{"formula": "ClCrSe", "sg": "P3m1", "xc": "r2SCAN+rVV10", "field gradient Vzz (Cr) [×10²¹ V/m²]": 0.087, "field gradient's asymmetry (Cr)": 0.00, "quadrupole coupling size (Cr) [MHz]": 0.315, "highest NQR line (Cr) [MHz]": 0.157, "field gradient Vzz (Se) [×10²¹ V/m²]": -9.50, "field gradient's asymmetry (Se)": 0.00}
{"formula": "Ga3U", "sg": "Pm-3m", "xc": "DFT (r2SCAN)", "field gradient Vzz (U) [×10²¹ V/m²]": 0.00, "field gradient Vzz (Ga) [×10²¹ V/m²]": 9.44, "field gradient's asymmetry (Ga)": 0.00, "quadrupole coupling size (Ga) [MHz]": 39.0, "highest NQR line (Ga) [MHz]": 19.5}